Computed values

Compound & Symmetry & Functional & V_zz(Ti) [×10²¹ V/m²] & Quadrupole asymmetry parameter for titanium & Ti NQCC (absolute value) [MHz] & Highest ν_NQR(Ti) [MHz] & V_zz(Ag) [×10²¹ V/m²] & Quadrupole asymmetry parameter for silver \\
\hline
Ti2Pd9Ag & P4/mmm & r2SCAN meta-GGA & -0.10 & 0.00 & 0.595 & 0.128 & 2.48 & 0.00 \\